Task: estimate the r2SCAN meta-GGA result for Ti5Ga3S (P63/mcm).
Answer: unit cell volume 284.0 Å³ and number of atoms in the cell 18

Q: What does r2SCAN meta-GGA give for Y2Ni3B6 (Cmmm)?
A: The unit cell volume is 230.6 Å³, the number of atoms in the cell is 22 and the volume per atom is 10.48 Å³.

Q: What does BLYP+D3(BJ) give for Mg2SeTe (P3m1)?
A: The cell volume is 115.0 Å³ and the number of formula units Z is 1.

Task: estimate the r2SCAN+U result for Ti2V7O11 (P1).
Answer: unit-cell volume (Z = 1) 208.4 Å³

Q: What does PET-MAD-S 1.6 (machine-learned potential) give for KYS₂ (R-3m, #166)?
A: The volume of the unit cell (hexagonal axes) is 311.0 Å³ and the number of atoms in the cell is 12.

Q: What does r2SCAN+U give for CrSbF8 (C2221)?
A: The conventional cell volume (Z = 4) is 570.8 Å³.

Task: estimate the r2SCAN meta-GGA result for BaMoO₄ (P2₁/m, #11).
Answer: unit cell volume 207.0 Å³ and number of formula units Z 2

Q: What does r2SCAN+U give for Ba3Mn2RuO9 (R3m)?
A: The unit cell volume (hexagonal axes, 45 atoms) is 599.9 Å³.

Q: What does r2SCAN meta-GGA give for CdGePAs (Cc, #9)?
A: The volume of the conventional unit cell is 381.2 Å³, the number of formula units Z is 4 and the volume per atom is 23.83 Å³.

Task: estimate the MACE-MPA-0 (machine-learned potential) result for GeSi₅ (C2/m, #12).
Answer: volume of the conventional unit cell 503.9 Å³ and number of formula units Z 4

Q: What does PET-MAD-S 1.6 (machine-learned potential) give for BaP₂O₆ (P-31m, #162)?
A: The unit cell volume (9 atoms) is 106.3 Å³.

Q: What does r2SCAN meta-GGA give for AuHg2InS4 (Pmn21)?
A: The unit cell volume (Z = 2) is 406.2 Å³ and the volume per atom is 25.39 Å³.

Q: What does BEEF-vdW give for Co₂NiIn₃ (P4/mmm, #123)?
A: The unit cell volume (6 atoms) is 94.41 Å³.

Task: estimate the r2SCAN meta-GGA result for Ag14AlSn (Amm2).
Answer: volume of the unit cell 562.9 Å³ and number of formula units Z 2

Task: estimate the r2SCAN meta-GGA result for FeWO₄Cl (P4/nmm, #129).
Answer: cell volume V 238.3 Å³ and number of formula units Z 2

Q: What does r2SCAN meta-GGA give for ThPdAl (P-62m, #189)?
A: The cell volume (9 atoms) is 192.4 Å³.

Q: What does r2SCAN meta-GGA give for HfZr₄C₄ (C2/c, #15)?
A: The unit-cell volume (72 atoms) is 1041 Å³ and the volume per atom is 14.46 Å³.

Q: What does DFT-LDA give for ordered Mg₀.₅Zn₀.₅Se₀.₅S₀.₅ (Pna2₁, #33)?
A: The unit-cell volume is 349.6 Å³ and the number of atoms in the cell is 16.

Q: What does HSE06 hybrid DFT give for Hf3Ti3CoSeS (P-6)?
A: The unit cell volume is 146.2 Å³ and the number of formula units Z is 1.

Task: estimate the DFT (PBEsol) result for NaNbO₃ (Pm-3m, #221).
Answer: cell volume (Z = 1) 61.27 Å³

Q: What does BEEF-vdW give for orthorhombic Ti₃Sn?
A: The cell volume is 288.1 Å³, the number of formula units Z is 4 and the volume per atom is 18.00 Å³.

Q: What does r2SCAN meta-GGA give for NaScS₂ (Fd-3m, #227)?
A: The cell volume V (Z = 16) is 1270 Å³.

Q: What does PET-OMat-S (machine-learned potential) give for Cd₂HgSe₃ (I-4m2, #119)?
A: The volume of the unit cell (12 atoms) is 362.6 Å³ and the volume per atom is 30.21 Å³.

Task: estimate the DFT-LDA result for Sb₂Ga₃N₃As₂ (R3m, #160).
Answer: volume of the unit cell (hexagonal axes) 488.6 Å³ and number of atoms in the cell 30